Simulation summary

tetragonal strontium nickel nitride Sr<sub>2</sub>NiN<sub>2</sub> (I4/mmm) by HSE => electronic permittivity 5.52, refractive index 2.35, birefringence 0.424, reflectance below the gap 0.162, electronic polarisability 13.0 Å³ per formula unit